| Crystal | Space group | Functional | Remark | Result |
|---|---|---|---|---|
| MgZnO2 | P4/mmm | PBEsol on HSE06 bands + spin-orbit coupling | doubtful | μ_n (directional avg., T = 300 K) 316.4 cm²/Vs; 300 K electron mobility parallel to the basal plane 316.1 cm²/Vs; electron mobility parallel to c at 300 K 316.9 cm²/Vs; directionally averaged electron mobility in the plane of the applied strain at T = 300 K 316.1 cm²/Vs; μ_e,⊥(300 K) along the strain-plane normal 316.9 cm²/Vs |
| YbZn2P2 | P-3m1 | r2SCAN | - | volumetric mass density 6.59 g/cc; energy above the convex hull of competing phases -80 meV per atom; E_coh 3.21 eV atom⁻¹ |